Computed values

C1 Mg1 Pd1 (space group Pmmn) was studied in DFT-r2SCAN, where its total spin moment equals 0.00 μB per formula unit.
NaLa2IrO6 (space group P21/c) was studied in DFT-r2SCAN, where its total spin moment equals 0.00 μB per formula unit.
Within DFT-r2SCAN, Ga2 In1 La2 (space group Cmmm) is found to have a total spin moment of 0.00 μB per formula unit.
Within DFT-r2SCAN, Fe1 Li1 Nb1 O4 (space group P4₃22) is found to have a total spin moment of 0.00 μB per formula unit.
Within DFT-PBE, As1 Se1 Sn2 (space group P4/mmm) is found to have a total spin moment of 0.00 μB per formula unit.
Within DFT-r2SCAN, Co1 Ni1 Pd2 (space group I4/mmm) is found to have a total spin moment of 3.53 μB per formula unit.
Co1 Fe1 Mn2 P4 (space group I4̄) was studied in BEEF-vdW (remark: another spin order may be lower), where its total spin moment equals 2.23 μB per formula unit.
Cd2Mn3S5 (space group R3m) was studied in r2SCAN+rVV10, where its total spin moment equals 0.00 μB per formula unit.
Within DFT-r2SCAN, Au2 Sr1 (space group Imma) is found to have a total spin moment of 0.00 μB per formula unit.
Within r2SCAN+U, Ba1 Co3 H2 O10 V2 (space group R3̄m) is found to have a total spin moment of 0.00 μB per formula unit.
Ag3 Nb1 O14 P3 Sb1 (space group Cc) was studied in DFT-r2SCAN, where its total spin moment equals 0.00 μB per formula unit.
Within r2SCAN+D4, Cu2NbOCl4 (space group C2/m) is found to have a total spin moment of 0.00 μB per formula unit.